Crystal  Symmetry  Theory  Remark  Total-energy difference E − E(ordered C222) [meV atom⁻¹]
Ca2Al3Ga5  P2  HSE12+SOC  doubtful: it includes the strain energy of another functional's geometry  46.26